Ca2Ir2InGe3 [#8] by r2SCAN → rigidity modulus 41.0 GPa, E 105 GPa, Poisson ratio 0.28, density 8.40 g/cm3, bulk modulus (K) 72.9 GPa, universal anisotropy 1.0
Mg2CdZn2Se5 [#119] by PET-OMAD-S (machine-learned potential) → atomic volume 25 Å³ per atom
TiCoNiGa [#216] by r2SCAN → rigidity modulus 97.7 GPa, E 248 GPa, Poisson ratio 0.27, density 7.82 g/cm3, bulk modulus (K) 179 GPa, universal anisotropy 0.85
Na2CaNpSe4 [#10] by r²SCAN+rVV10 → splitting between the top valence band and the next same-spin band 0.08 eV
HgNpGeI6 [#149] by r²SCAN+rVV10 → average Bader charge of Hg 0.04 e, average Bader charge of Np 1.87 e, average Bader charge of Ge 0.76 e, average Bader charge of I -0.45 e
ZrWO4 [I41/amd] by r²SCAN+U → magnetic moment at the W site 1.13 μ_B
Ti2Ge5C7 [R3m], on the lattice of Ti2Si5C7 by r2SCAN → lowest optical phonon frequency at Γ (imaginary shown as negative) 43.33 1/cm
Ti2AuAl [#123] by r2SCAN → ΔHf -0.5 eV/atom
K2CuP [#63] by r2SCAN → LTC in the direction of easiest heat flow at 300 K from the phonon Boltzmann equation at the r2SCAN level 2.01 W m⁻¹ K⁻¹
ordered Sn0.375Si0.625 [#160] by BLYP → calculated energy gap 0.0 eV
Cu2ZnGeTe2S2 [#5], evaluated at temperature T = 300 K by r2SCAN → third-order force as a percentage of the second-order force for classical thermal displacements 22, percent of heat-carrying phonon scattering due to four-phonon processes 12, coherence contribution to lattice thermal conductivity in percent 1
Ba2Ta2O7 [#12], free holes by r²SCAN with spin–orbit coupling → thermopower S with 1e+18 carriers/cm³ at 900 K 836 μV K⁻¹, thermopower S with 1e+19 carriers/cm³ at 900 K 638 μV K⁻¹, thermopower S with 1e+20 carriers/cm³ at 900 K 440 μV K⁻¹, thermopower S with 1e+21 carriers/cm³ at 900 K 243 μV K⁻¹